Simulation summary

NaF2H (space group R-3m) by DFT (PBEsol) (remark: without LO-TO splitting) => highest-frequency Γ mode without LO–TO splitting 1710 1/cm [measured: highest zone-centre phonon 1500 cm⁻¹ (A2u, HF2 asymmetric stretch, broad band, vibrational and neutron spectroscopy)]
ZrSnO4 (space group P2/c) by HSE06+D3 => net spin moment 0.00 Bohr magnetons per atom
SrAg2Te2 (space group P-3m1) by r2SCAN+rVV10 => me* (DOS) 0.15 m_0, conduction band effective density of states Nc at 300 K 1.4e+18 cm⁻³, energy difference between the first and second conduction bands 0.67 eV, hole effective mass 0.49 m_0, m*_DOS,h 0.90 m_0, NV (300 K) 2.1e+19 cm⁻³
La2GeI2(0001) with a Sb2S3(100) overlayer by r2SCAN+rVV10 with HSE06 band edges => valence-band offset (film minus the substrate) -0.653 eV, conduction-band offset (film minus the substrate) 0.496 eV
GaAl2N3 (space group Cm), (111) surface, ending in Ga2AlN3 over Al3N3, from the bulk band edges by HSE06 hybrid DFT => surface ionization potential 6.55 eV
Sc2Pt3AuSi4 (space group P-4m2) by r2SCAN meta-GGA => ρλ product along the least favorable axis 20.3 ×10⁻¹⁶ Ω m²
Al3PAs2 (space group I-4m2) by DFT (PBEsol) (remark: without LO-TO splitting) => highest-frequency Γ mode without LO–TO splitting 423 1/cm
BaZrN2 (space group P4/nmm), (100) face, BaZrN2 termination above BaZrN2 by r2SCAN meta-GGA => γ_surf 1.09 J m⁻²